Q: What does PBEsol give for trigonal Mg2Pd3Ga [P-3m1]?
A: The resistivity times mean free path, ρλ (along c) is 9.250 10⁻¹⁶ Ω m².